Q: What does LDA give for Tl2PbF2I4 (space group I4/mmm) (remark: doubtful: the gap is so narrow that the bands may be inverted)?
A: The effective mass of electrons is 0.32 mₑ.

Q: What does r2SCAN+rVV10 give for Br₈InNa₆ (space group Fm3̄m)?
A: The effective mass of electrons is 1.00 mₑ.

Q: What does r2SCAN+rVV10 give for AgPuRbS₃ (space group P2₁/m)?
A: The effective mass of electrons is 5.90 mₑ.

Q: What does r²SCAN give for Ga4SiGeTe2 (space group I-4)?
A: The effective mass of electrons is 0.16 mₑ.

Q: What does r2SCAN+rVV10 give for lithium trifluoromethanesulfonate (space group P2₁/c)?
A: The effective mass of electrons is 1.30 mₑ.

Q: What does r2SCAN+rVV10 give for C₁₉H₂₀INO₃ (space group P1)?
A: The effective mass of electrons is 2.00 mₑ.

Q: What does r²SCAN give for tetragonal zircon BiVO4 (space group I41/amd) (+0.8% biaxial strain in the (100) plane) (remark: doubtful)?
A: The effective mass of electrons is 1.30 mₑ.

Task: estimate the r2SCAN+D3(BJ) result for CsRbLi2TiSe4 (space group P2).
Answer: effective mass of electrons 1.84 mₑ

Task: estimate the r²SCAN result for Ag₂MgMoSe₄ (space group I4̄) (remark: not the ground state; doubtful).
Answer: effective mass of electrons 0.61 mₑ

Task: estimate the r2SCAN+rVV10, without spin-orbit coupling, over all directions result for Ca₂S₃Zn (space group Cc).
Answer: effective mass of electrons 0.61 mₑ

Task: estimate the r²SCAN result for F₁₃KSb₄ (space group I4̄).
Answer: effective mass of electrons 2.00 mₑ

Q: What does r2SCAN+rVV10 give for Se₅Tl₂U₂ (space group Cmce)?
A: The effective mass of electrons is 4.40 mₑ.

Q: What does r²SCAN give for C₃Si₂Ti (space group P6₃mc)?
A: The effective mass of electrons is 0.84 mₑ.

Q: What does PBEsol give for LiTe₂Y (space group R3̄m)?
A: The effective mass of electrons is 0.36 mₑ.

Task: estimate the r2SCAN+D3(BJ) result for C₁₆H₄Br₄N₄ (space group P1̄) (biaxial ε∥ = +2.4%, (100) plane) (remark: doubtful).
Answer: effective mass of electrons 2.64 mₑ

Q: What does r²SCAN give for clinokurchatovite B₂CaMgO₅?
A: The effective mass of electrons is 0.53 mₑ.

Task: estimate the r2SCAN+rVV10 result for C₂₂H₂₇Cl₂NSn (space group C2).
Answer: effective mass of electrons 5.40 mₑ

Task: estimate the r2SCAN+rVV10 result for ClHgO₄Tc (space group C2/m).
Answer: effective mass of electrons 3.50 mₑ

Task: estimate the r2SCAN+rVV10 result for Cs2Mo2O7 (space group C2/m).
Answer: effective mass of electrons 4.60 mₑ

Task: estimate the HSE06 result for As₃Ba₆P (space group Cm).
Answer: effective mass of electrons 0.37 mₑ

Task: estimate the r2SCAN+U result for O₂₄P₆TiW₃ (space group P1).
Answer: effective mass of electrons 7.10 mₑ

Q: What does r2SCAN+rVV10 give for CsKSnI4 (space group I4mm)?
A: The effective mass of electrons is 0.22 mₑ.

Task: estimate the r²SCAN result for CoH₆Na₃ (space group Pnma).
Answer: effective mass of electrons 0.84 mₑ

Task: estimate the r²SCAN result for Eu6Mg7H26 (space group C2/m).
Answer: effective mass of electrons 1.10 mₑ